First-principles data

With r2SCAN shifted to the HSE06 gap, we obtain for Cs2Zn4V4O15 in C2/c a refractive index at 589 nm approximately along c* of 1.85, a refractive index at 589 nm for light polarized along b of 1.86 and a n (λ = 589 nm, E at 8° to a) of 1.87. With r2SCAN+rVV10 shifted to the HSE06 gap, we obtain for C24H20O4PRe in I-4 an index of refraction at 589 nm for light polarized perpendicular to the c-axis of 1.90 and a refractive index along the c axis at 589 nm of 1.83. With r2SCAN shifted to the HSE06 gap, we obtain for Rb2K2RhO4 in C2/m a n (λ = 589 nm, E at 27° to a) of 1.69, a n (λ = 589 nm, E at 3° to b) of 2.20 and a refractive index at 589 nm at 40° to the c axis of 2.23. With r2SCAN+rVV10 shifted to the HSE06 gap, we obtain for K4CeSm3S8 in R-3m an index of refraction at 589 nm for light polarized perpendicular to the c-axis of 2.10 and a refractive index along the c axis at 589 nm of 1.99. Calculations on MnGa2I2Br6 in C2/m with r2SCAN+U+rVV10 shifted to the HSE06 gap yield a refractive index at 589 nm for light polarized along b of 1.89, a 589 nm index of refraction with vibration direction approximately normal to (100) of 1.98 and a refractive index at 589 nm at 4° to the c axis of 2.07. Calculations on RbAgBiBr6 in C2 with r2SCAN+rVV10 shifted to the HSE06 gap yield a n (λ = 589 nm, E at 36° to a) of 1.94, a refractive index at 589 nm for light polarized along b of 2.55 and a refractive index at 589 nm at 41° to the c axis of 2.61. Calculations on C8H14INO2Si in P21 with r2SCAN+rVV10 shifted to the HSE06 gap yield a refractive index at 589 nm for light polarized along b of 1.67, a n (λ = 589 nm, E at 51° to a) of 1.74 and a refractive index at 589 nm at 39° to the c axis of 1.82. Calculations on CaCr2F12 in P-1 with r2SCAN+U+rVV10 shifted to the HSE06 gap yield a refractive index at 589 nm at 29° to the c axis of 1.76, a 589 nm index of refraction with vibration direction approximately normal to (100) of 1.78 and a n (λ = 589 nm, E at 14° to b) of 1.80. Calculations on TlTcF6 in R-3m with r2SCAN shifted to the HSE06 gap yield an index of refraction at 589 nm for light polarized perpendicular to the c-axis of 1.87 and a refractive index along the c axis at 589 nm of 1.73. With r2SCAN+rVV10 shifted to the HSE06 gap, we obtain for K2NaAgCl4 in Imma a real part of the refractive index for E ∥ a at 589 nm of 1.68, a refractive index at 589 nm for light polarized along b of 1.69 and a refractive index along the c axis at 589 nm of 1.68. With r2SCAN+rVV10 shifted to the HSE06 gap, we obtain for C9H12CuN4O4 in P-1 a n (λ = 589 nm, E at 18° to a) of 1.53, a n (λ = 589 nm, E at 46° to b) of 1.78 and a refractive index at 589 nm at 30° to the c axis of 1.87. With r2SCAN shifted to the HSE06 gap, we obtain for NaGaOSe in Pmc21 a real part of the refractive index for E ∥ a at 589 nm of 2.25, a refractive index at 589 nm for light polarized along b of 2.01 and a refractive index along the c axis at 589 nm of 1.93. Calculations on SrVSi2O6 in C2/c with r2SCAN+U shifted to the HSE06 gap yield a n (λ = 589 nm, E at 18° to a) of 1.75, a refractive index at 589 nm for light polarized along b of 1.77 and a refractive index at 589 nm at 32° to the c axis of 1.78. Calculations on strontium nitride hydride in R-3m with r2SCAN shifted to the HSE06 gap yield an index of refraction at 589 nm for light polarized perpendicular to the c-axis of 2.35 and a refractive index along the c axis at 589 nm of 2.44. Calculations on CaMn2O6 in C2/m with r2SCAN+U shifted to the HSE06 gap yield a refractive index at 589 nm for light polarized along b of 2.12, a refractive index at 589 nm at 3° to the c axis of 3.12 and a 589 nm index of refraction with vibration direction approximately normal to (100) of 5.14. Calculations on C7H13N3O5 in P21 with r2SCAN+rVV10 shifted to the HSE06 gap yield a refractive index at 589 nm normal to the ab plane of 1.56, a refractive index at 589 nm for light polarized along b of 1.61 and a real part of the refractive index for E ∥ a at 589 nm of 1.76. With r2SCAN+rVV10 shifted to the HSE06 gap, we obtain for Cu2WTe4 in I-42m an index of refraction at 589 nm for light polarized perpendicular to the c-axis of 4.90 and a refractive index along the c axis at 589 nm of 5.15. Calculations on K2VBr2F4 in Fmmm with r2SCAN+U shifted to the HSE06 gap yield a real part of the refractive index for E ∥ a at 589 nm of 1.88, a refractive index at 589 nm for light polarized along b of 1.60 and a refractive index along the c axis at 589 nm of 1.60. Calculations on SrSc2Te4 in Pnma with r2SCAN+rVV10 shifted to the HSE06 gap yield a real part of the refractive index for E ∥ a at 589 nm of 3.68, a refractive index at 589 nm for light polarized along b of 3.95 and a refractive index along the c axis at 589 nm of 3.94. Calculations on bismuth(III) selenide in P-3m1 with r2SCAN+rVV10 shifted to the HSE06 gap yield an index of refraction at 589 nm for light polarized perpendicular to the c-axis of 5.72 and a refractive index along the c axis at 589 nm of 4.70. Calculations on InRuF6 in R-3 with r2SCAN shifted to the HSE06 gap yield an index of refraction at 589 nm for light polarized perpendicular to the c-axis of 1.64 and a refractive index along the c axis at 589 nm of 1.65. With r2SCAN+rVV10 shifted to the HSE06 gap, we obtain for Ba2MnS3 in Cmcm a real part of the refractive index for E ∥ a at 589 nm of 2.33, a refractive index at 589 nm for light polarized along b of 2.23 and a refractive index along the c axis at 589 nm of 2.28. With r2SCAN+rVV10 shifted to the HSE06 gap, we obtain for K3NpCl6 in P21/c a refractive index at 589 nm at 28° to the c axis of 1.61, a n (λ = 589 nm, E at 61° to a) of 1.62 and a refractive index at 589 nm for light polarized along b of 1.63. Calculations on calcium zinc oxysulfide in Cmc21 with r2SCAN shifted to the HSE06 gap yield a real part of the refractive index for E ∥ a at 589 nm of 2.19, a refractive index at 589 nm for light polarized along b of 2.09 and a refractive index along the c axis at 589 nm of 2.07. Calculations on ZnNiGeO4 in Cmcm with r2SCAN+U shifted to the HSE06 gap yield a real part of the refractive index for E ∥ a at 589 nm of 1.93, a refractive index at 589 nm for light polarized along b of 1.98 and a refractive index along the c axis at 589 nm of 1.96. Calculations on actinium(III) oxide in P-3m1 with r2SCAN shifted to the HSE06 gap yield an index of refraction at 589 nm for light polarized perpendicular to the c-axis of 2.04 and a refractive index along the c axis at 589 nm of 2.05. With r2SCAN shifted to the HSE06 gap, we obtain for BaCu6Ge2S8 in Pbcm a real part of the refractive index for E ∥ a at 589 nm of 3.15, a refractive index at 589 nm for light polarized along b of 2.99 and a refractive index along the c axis at 589 nm of 3.09. Calculations on KNiIO6 in P312 with r2SCAN shifted to the HSE06 gap yield an index of refraction at 589 nm for light polarized perpendicular to the c-axis of 2.30 and a refractive index along the c axis at 589 nm of 1.93. Calculations on KC6O3NH2Cl2 in P-1 with r2SCAN+rVV10 shifted to the HSE06 gap yield a n (λ = 589 nm, E at 44° to a) of 1.54, a refractive index at 589 nm at 12° to the c axis of 2.15 and a n (λ = 589 nm, E at 35° to b) of 2.71. Calculations on C8H7NO2 in P21 with r2SCAN+rVV10 shifted to the HSE06 gap yield a n (λ = 589 nm, E at 36° to a) of 1.56, a refractive index at 589 nm at 31° to the c axis of 2.17 and a refractive index at 589 nm for light polarized along b of 2.18. Calculations on γ-Ba4Ta2O9 in P63/m with r2SCAN shifted to the HSE06 gap yield an index of refraction at 589 nm for light polarized perpendicular to the c-axis of 1.96 and a refractive index along the c axis at 589 nm of 1.89. With r2SCAN shifted to the HSE06 gap, we obtain for CuAu2F6 in C2/c a refractive index at 589 nm approximately along c* of 1.78, a refractive index at 589 nm for light polarized along b of 2.25 and a n (λ = 589 nm, E at 5° to a) of 2.63.